Simulation summary

We ran r2SCAN+rVV10 on ZrVS4 in C2/m and found that its layer work function is 6.25 eV, its layer net moment is 1 μB per formula unit, its layer thickness between outermost nuclei is 2.94 Å, its layer strain when freed is 0.0 % and its layer spacing in the crystal is 5.79 Å.